Zr4Fe2IrRh in P4/mmm by PET-OMat-S (machine-learned potential) → elastic stiffness constant C44 43.22 GPa, Voigt-Reuss-Hill Poisson ratio ν_VRH 0.363, polycrystalline longitudinal elastic wave velocity v_l 4.867 km/s, polycrystalline shear wave velocity 2.259 km/s, elastic Debye temperature θ_D 293.3 K
MgScAu2 in P63/mmc by PET-MAD-S 1.6 (machine-learned potential) → elastic stiffness constant C44 19.66 GPa, Voigt-Reuss-Hill Poisson ratio ν_VRH 0.342, polycrystalline longitudinal elastic wave velocity v_l 3.690 km/s, polycrystalline shear wave velocity 1.810 km/s, elastic Debye temperature θ_D 225.3 K
Pb2H2O2ClBr in P3m1 by SevenNet-0 (machine-learned potential) → elastic stiffness constant C44 8.56 GPa, Voigt-Reuss-Hill Poisson ratio ν_VRH 0.354, polycrystalline longitudinal elastic wave velocity v_l 2.914 km/s, polycrystalline shear wave velocity 1.384 km/s, elastic Debye temperature θ_D 169.9 K
V2MoCr in Fm-3m by PBEsol → elastic stiffness constant C44 44.37 GPa, Voigt-Reuss-Hill Poisson ratio ν_VRH 0.370, polycrystalline longitudinal elastic wave velocity v_l 6.419 km/s, polycrystalline shear wave velocity 2.915 km/s, elastic Debye temperature θ_D 416.1 K
GaY2Ag in Fm-3m by PBEsol → elastic stiffness constant C44 41.77 GPa, Voigt-Reuss-Hill Poisson ratio ν_VRH 0.305, polycrystalline longitudinal elastic wave velocity v_l 4.273 km/s, polycrystalline shear wave velocity 2.263 km/s, elastic Debye temperature θ_D 266.1 K
YInSTe in R3m by MACE-MPA-0 (machine-learned potential) → elastic stiffness constant C44 3.05 GPa, Voigt-Reuss-Hill Poisson ratio ν_VRH 0.261, polycrystalline longitudinal elastic wave velocity v_l 2.321 km/s, polycrystalline shear wave velocity 1.320 km/s, elastic Debye temperature θ_D 138.7 K
CoRuNiSi6 in P3m1 by MACE-MPA-0 (machine-learned potential) → elastic stiffness constant C44 41.59 GPa, Voigt-Reuss-Hill Poisson ratio ν_VRH 0.406, polycrystalline longitudinal elastic wave velocity v_l 6.412 km/s, polycrystalline shear wave velocity 2.550 km/s, elastic Debye temperature θ_D 358.4 K
Mn2V3Pt2Ni3 in P4/mmm by PET-OMat-S (machine-learned potential) → elastic stiffness constant C44 119.2 GPa, Voigt-Reuss-Hill Poisson ratio ν_VRH 0.289, polycrystalline longitudinal elastic wave velocity v_l 5.310 km/s, polycrystalline shear wave velocity 2.893 km/s, elastic Debye temperature θ_D 409.8 K
TlNiGaF6 in P312 by PBEsol → elastic stiffness constant C44 13.11 GPa, maximum local spin moment 1.671 μ_B, Voigt-Reuss-Hill Poisson ratio ν_VRH 0.334, polycrystalline longitudinal elastic wave velocity v_l 3.528 km/s, polycrystalline shear wave velocity 1.762 km/s, elastic Debye temperature θ_D 234.3 K
TiMoAlC in P-3m1 by PET-OMat-S (machine-learned potential) → elastic stiffness constant C44 119.2 GPa, Voigt-Reuss-Hill Poisson ratio ν_VRH 0.209, polycrystalline longitudinal elastic wave velocity v_l 7.455 km/s, polycrystalline shear wave velocity 4.521 km/s, elastic Debye temperature θ_D 622.2 K
MgTiRhTl in F-43m by PBEsol → elastic stiffness constant C44 48.84 GPa, Voigt-Reuss-Hill Poisson ratio ν_VRH 0.424
Ag2AuCu in P4/mmm by MACE-MPA-0 (machine-learned potential) → elastic stiffness constant C44 42.95 GPa, Voigt-Reuss-Hill Poisson ratio ν_VRH 0.374, polycrystalline longitudinal elastic wave velocity v_l 3.406 km/s, polycrystalline shear wave velocity 1.527 km/s, elastic Debye temperature θ_D 201.4 K
W3Mo3Al2C4 in P3m1 by PET-MAD-S 1.6 (machine-learned potential) → elastic stiffness constant C44 122.9 GPa, Voigt-Reuss-Hill Poisson ratio ν_VRH 0.307, polycrystalline longitudinal elastic wave velocity v_l 5.831 km/s, polycrystalline shear wave velocity 3.079 km/s, elastic Debye temperature θ_D 442.7 K
6H-SiC by GFN1-xTB (tight binding) → elastic stiffness constant C44 116.3 GPa, Voigt-Reuss-Hill Poisson ratio ν_VRH 0.228, H_V (empirical estimate) 20.49 GPa, polycrystalline longitudinal elastic wave velocity v_l 11.43 km/s, polycrystalline shear wave velocity 6.782 km/s, elastic Debye temperature θ_D 996.9 K; vs experiment: C44 168 GPa (6H, 300 K, ultrasonic resonance), Poisson's ratio 0.17 (6H), Vickers hardness 23.5 GPa (6-layer polytype, ceramic, hot pressed 2100 C with 0.83 wt% Al additive, mostly 6H), longitudinal speed of sound 13260 m/s (6H, 300 K), Debye temperature 1200 K (6H, 300 K); SiC (phase not stated): transverse speed of sound 7.8 km/s (ceramic, armour-grade tile, density 3.154 g/cm3, ultrasonic)
Ti4FeAl2O in P-3m1 by SevenNet-l3i5 (machine-learned potential) → elastic stiffness constant C44 44.98 GPa, Voigt-Reuss-Hill Poisson ratio ν_VRH 0.330, polycrystalline longitudinal elastic wave velocity v_l 5.907 km/s, polycrystalline shear wave velocity 2.975 km/s, elastic Debye temperature θ_D 405.2 K
B6P2AsSb3 in P3m1 by SevenNet-l3i5 (machine-learned potential) → elastic stiffness constant C44 60.53 GPa, Voigt-Reuss-Hill Poisson ratio ν_VRH 0.269, H_V (empirical estimate) 9.957 GPa, polycrystalline longitudinal elastic wave velocity v_l 6.330 km/s, polycrystalline shear wave velocity 3.556 km/s, elastic Debye temperature θ_D 477.2 K